Simulation summary

With r²SCAN, we obtain for Ti2Ag3AuGa2 in P4mm a unit cell volume of 135.4 Å³ and a number of formula units Z of 1.
Calculations on monoclinic La6SbAs2Te3 in C2/m with r²SCAN yield a unit cell volume of 788.4 Å³ and a number of atoms in the cell of 24.